Computed values

Within r2SCAN+rVV10, NbSiTeO<sub>x</sub> glass (Nb:Si:Te = 35:7:58) (remark: a learned potential made the glass) is found to have a vibrational entropy S<sub>vib</sub> at 300 K of 2.61 k_B per atom and a zero-point energy of 68.3 meV/atom.
Within r2SCAN, Ta–N glass (65 at.% Ta and 35 at.% N) (remark: a learned potential made the glass; some cells are partly ordered) is found to have a vibrational entropy S<sub>vib</sub> at 300 K of 3.36 k_B per atom and a zero-point energy of 50.1 meV/atom.
Within r2SCAN+rVV10, SiGeCaO<sub>x</sub> glass (Si:Ge:Ca = 57:29:14) (remark: a learned potential made the glass) is found to have a vibrational entropy S<sub>vib</sub> at 300 K of 2.00 k_B per atom and a zero-point energy of 91.9 meV/atom.
Ge–Te–Se glass (48 at.% Ge, 12 at.% Te and 40 at.% Se) was studied in r2SCAN+rVV10 (remark: a learned potential made the glass), where its vibrational entropy S<sub>vib</sub> at 300 K equals 4.98 k_B per atom and its zero-point energy equals 25.1 meV/atom.
Within r2SCAN, amorphous Fe46B31Co13Hf10 (remark: a learned potential made the glass) is found to have a vibrational entropy S<sub>vib</sub> at 300 K of 2.86 k_B per atom and a zero-point energy of 54.7 meV/atom.
Ge–Sb–Se glass (33 at.% Ge, 20 at.% Sb and 47 at.% Se) was studied in r2SCAN+rVV10 (remark: a learned potential made the glass), where its vibrational entropy S<sub>vib</sub> at 300 K equals 5.05 k_B per atom and its zero-point energy equals 24.5 meV/atom.
amorphous In80Hf20 oxide was studied in r2SCAN+rVV10 (remark: a learned potential made the glass), where its vibrational entropy S<sub>vib</sub> at 300 K equals 2.69 k_B per atom and its zero-point energy equals 61.0 meV/atom.
Within r2SCAN+rVV10, Ge–P–Se glass (21 at.% Ge, 9 at.% P and 70 at.% Se) (remark: a learned potential made the glass) is found to have a vibrational entropy S<sub>vib</sub> at 300 K of 4.74 k_B per atom and a zero-point energy of 30.2 meV/atom.